compound; symmetry; functional; energy released on O2 uptake [eV per molecule]
Ba2ZnSb2; Ibam; HSEsol; 6.78